compound	symmetry	theory	spread of the adsorption energy of OH over BEEF-vdW's ensemble [eV]	spread of the adsorption energy of Cl over BEEF-vdW's ensemble [eV]	spread of the adsorption energy of Cl less that of OH over BEEF-vdW's ensemble [eV]
tetragonal SmCu2Si2(1 0 3)	No. 139	the study of adsorption in BEEF-vdW (on RPBE's structures)	0.21	0.16	0.08